| Compound | Space group | Case | Functional | Result |
|---|---|---|---|---|
| V2Pb | I4/mmm | on the lattice of Ta2Pb | r²SCAN | lowest Γ-point phonon frequency excluding acoustic modes (imaginary reported as negative) 73.15 cm-1 |
| C10H16N2O4 | P21, no. 4 | - | r²SCAN+rVV10 shifted to the HSE06 gap | absorption threshold for vertical transitions at α = 1 μm⁻¹ 5.52 eV; calculated energy difference ΔE (absorption onset minus band gap) 0.84 eV; absorption threshold for vertical transitions at α = 10 μm⁻¹ 5.63 eV; optical absorption coefficient for vertical transitions at a wavelength of 589 nm 0.00 per μm; ideal solar cell efficiency for a 0.5 μm thick absorber with direct absorption only 0.0 % |
| Fm-3m PtIn2(110) with an I4/mcm Ta2Ni(211) overlayer | - | - | r²SCAN+rVV10 | W_sep 3.11 J m⁻²; minimum atom–atom distance between film and substrate 2.57 Å; work function of Ta2Ni minus that of PtIn2 0.08 eV |
| PdCu3N | Pm-3m | - | r²SCAN | C11 302 GPa; C12 121 GPa; C44 53.2 GPa |
| Co3Ca | R-3m, no. 166 | - | r²SCAN | E_f 0.12 eV/atom |
| α-NiMoO4 | C2/m | (110) surface, ending in half a plane of O over Mo | r²SCAN+U | surface relaxation Δz of the outer O atoms (relative to the slab center, outward positive) 0.04 Å |
| Pd2AsO6 | P42/mnm, no. 136 | - | HSE | calculated Eg 0.00 eV |
| AuAgCa | Imm2, no. 44 | - | r²SCAN | C_abs/V of a small sphere in water (400–700 nm) 32 μm²/μm³; C_abs/V of a small sphere in water (700–1350 nm) 8.3 μm²/μm³ |
| In0.0625Ga0.9375N/Al0.1875Ga0.8125N on Al0.5Ga0.5N(0001) | - | - | HSE06 + spin-orbit coupling | conduction band offset (Al0.1875Ga0.8125N relative to In0.0625Ga0.9375N) 0.415 eV; calculated band gap of In0.0625Ga0.9375N 2.997 eV; calculated band gap of Al0.1875Ga0.8125N 3.648 eV |
| Zr4PdN2 | Cmcm | - | r²SCAN | Zr 4d orbital occupancy per atom 2.7; centre of gravity of the occupied Zr 4d states with respect to the Fermi energy -2.52 eV; Pd 4d orbital occupancy per atom 9.1; centre of gravity of the occupied Pd 4d states with respect to the Fermi energy -3.95 eV; N 2p orbital occupancy per atom 4.1; centre of gravity of the occupied N 2p states with respect to the Fermi energy -4.78 eV |
| Ag2SeO3 | P21/c, no. 14 | F(O), 4e site (0.31, 0.22, 0.81) | DD-RSH-CAM | transition level (+/−) above Ev 3.29 eV; transition level (+/−) below Ec 1.31 eV |
| BaAg2GeF8 | P2/m | - | r²SCAN | ν of the strongest IR band 597 cm-1; infrared intensity IIR of the strongest IR-active phonon 365 km/mol; IR intensity summed over all modes 2500 km/mol; highest polar LO phonon frequency 635 cm-1 |